First-principles data

At the r2SCAN level, orthorhombic Ba2Pt3Ga [Pmm2] shows a dip position in the reflection spectrum of 620 nm and a reflectivity at the dip of 41 %.

According to r2SCAN, CrPt6Ga [P4/mmm] has a dip position in the reflection spectrum of 500 nm and a reflectivity at the dip of 57 %.